compound & space group & theory & remark & result \\
\hline
ScLa$_3$Se$_4$O$_4$ & C2, #5 & MACE-MPA-0 (machine-learned potential) & - & cell volume (Z = 2) 472.8 Å³ \\
Ga$_2$GeTe & Pmn2$_1$, #31 & r2SCAN+rVV10 & - & cell volume 210.0 Å³; number of atoms in the cell 8 \\
HfThBr8 & I-4m2 & DFT (r2SCAN) & - & cell volume (20 atoms) 606.4 Å³ \\
GeAl$_2$HfO$_6$ & P4/mmm, #123 & DFT-PBE & - & cell volume (Z = 1) 99.35 Å³ \\
ZnGa2S4 & I-42m & PET-OMat-S+D3(BJ) (machine-learned potential) & - & cell volume (Z = 2) 285.3 Å³ \\
V5Mo & C2/m & DFT (r2SCAN) & - & cell volume 165.5 Å³; number of atoms in the cell 12; volume per atom 13.79 Å³ \\
AuPt$_4$ & I4/m, #87 & hybrid DFT (HSE06) & doubtful: it relaxed to a cell whose proportions differ from the given one's by over 8% & cell volume 156.5 Å³; number of atoms in the cell 10 \\
MoHf$_4$ & I4/m, #87 & MACE-MPA-0 (machine-learned potential) & - & cell volume 209.0 Å³; number of formula units Z 2 \\
CaLa2Ir3Sn3 & Amm2 & DFT-PBE & - & cell volume 412.4 Å³; number of atoms in the cell 18 \\
SnMgSeTe & R3m, #160 & PET-OMat-S (machine-learned potential) & - & cell volume (hexagonal axes) 328.4 Å³; number of formula units Z 3; volume per atom 27.37 Å³ \\
CuBaAs & Cmcm, #63 & DFT-PBEsol & - & cell volume (12 atoms) 293.3 Å³; volume per atom 24.45 Å³ \\
Hf7AlC2N2 & Pmm2 & DFT (r2SCAN) & - & cell volume 182.9 Å³; number of atoms in the cell 12 \\
HfTe2 & R-3m & rev-vdW-DF2 & - & cell volume (hexagonal axes) 278.0 Å³; number of formula units Z 3; volume per atom 30.89 Å³ \\
Cd$_7$Sb$_2$Te$_4$ & C2/c, #15 & r2SCAN+rVV10 & - & cell volume 1706 Å³; number of formula units Z 4; volume per atom 32.81 Å³ \\
Re3O4 & R-3m & DFT-PBEsol & - & cell volume (hexagonal axes, 42 atoms) 433.6 Å³ \\
Be5Sc & P6/mmm & DFT-PBEsol & - & cell volume (6 atoms) 61.34 Å³ \\